DFT results

HgCd4S5 [Cmc2_1, #36] by DFT-r2SCAN => cell volume V 1021 Å³, number of formula units Z 4
NbAg2 [P6/mmm] by TPSS => cell volume 51.08 Å³, number of atoms in the cell 3
RbInS2 [C2/c, #15] by DFT-r2SCAN => conventional cell volume 1933 Å³, number of formula units Z 16
Li2ZnGeS4 [Aem2, #39] by DFT-PBEsol => conventional cell volume 629.6 Å³, number of formula units Z 4
Sc2(SeO3)2(SeO4) [P21/c] by r2SCAN+rVV10 => cell volume V (60 atoms) 865.2 Å³
GaNbO4 [P2/c] by DFT-HSE06 => unit-cell volume 126.6 Å³, number of formula units Z 2, volume per atom 10.55 Å³
Sc2GeTe4 [R-3m, #166] by DFT-HSE06 => cell volume V (hexagonal axes) 632.5 Å³, number of atoms in the cell 21, volume per atom 30.12 Å³
L12 TiPd3 [Pm-3m, #221] by HISS => volume of the unit cell (4 atoms) 58.37 Å³